DFT results

According to HSE06+SOC, holes in KSr₄B₃O₉ (space group Ama2, No. 40) (remark: The holes are so heavy that they may hop rather than move in bands, which the calculation assumes) has a Seebeck coefficient α for a doping density of 1e+18/cm³ at 900 K of 775 uV/K, a Seebeck coefficient α for a doping density of 1e+19/cm³ at 900 K of 577 uV/K, a Seebeck coefficient α for a doping density of 1e+20/cm³ at 900 K of 378 uV/K and a Seebeck coefficient α for a doping density of 1e+21/cm³ at 900 K of 175 uV/K.
According to r²SCAN, TiNaRbO₃ (space group C2/c, No. 15) has a self-trapped electron level depth of 1.63 eV, a self-trapping energy EST for electrons of 0.62 eV and a Ti-site electron polaron level below the conduction band edge of 1.63 eV.
According to r²SCAN, Pt₃Fe₂W (space group P4/mmm, No. 123) has an EFG asymmetry (W) of 0.00, a principal EFG component Vzz at the Fe site of 4.88 ×10²¹ V/m² and an EFG asymmetry (Fe) of 0.00.
According to r2SCAN+rVV10, a neutral tellurium vacancy in Dy₄PbTe₃ (space group Cmmm, No. 65) (μ_Te at the Te-rich limit) has an E_f of 4.3 eV.
At the r²SCAN level, AuY₂O₂ (space group I4/mmm, No. 139) shows an unscreened free-carrier plasma energy ħω_p of 4.18 eV, a minimum unscreened plasma energy over polarizations of 0.47 eV, a lowest bulk plasmon energy of 2.16 eV, a transparency window width above the plasmon energy of 0.22 eV, a solar absorptance of an opaque sample of 54 % and a visible light transmittance of a 10 nm film of 88 %.
At the r²SCAN level, CrTl₃Na₃O₈ (space group R3̄m, No. 166) shows a net magnetization of 0.0 μ_B/atom.
At the DD-RSH-CAM level, N vacancy in C4H6AgN3 (space group I-42d) shows a (+/0) CTL above the VBM of 2.45 eV, a (+/0) CTL below the CBM of 3.99 eV, a (0/-) CTL above the VBM of 4.66 eV and a (0/-) CTL below the CBM of 1.79 eV.
According to r2SCAN+U, Mo₂LaSrO₈ (space group I4̄, No. 82) (for T = 300 K) has a Λ_median of heat-carrying phonons of 23 nm, a median group speed of heat-conducting phonon modes of 2.6 km/s and a median lifetime of the phonons responsible for heat conduction of 6.4 ps.